Simulation summary

Task: estimate the r2SCAN result for europium osmium phosphide (EuOs$_2$P$_2$) (I4/mmm).
Answer: maximum on-site magnetic moment 6.79 μ_B, net magnetization 0.90 T, absolute spin polarisation at the Fermi level 35 % and energy of the lowest non-ferromagnetic order relative to the ferromagnetic state 10 meV per magnetic atom

Task: estimate the r²SCAN+U result for magnesium manganese oxide (Mg$_2$Mn$_5$O$_{12}$) (P2/m) (remark: the magnetic order is undecided).
Answer: maximum on-site magnetic moment 2.72 μ_B, net magnetization 0.84 T and energy of the lowest non-ferromagnetic order relative to the ferromagnetic state 0.0 meV per magnetic atom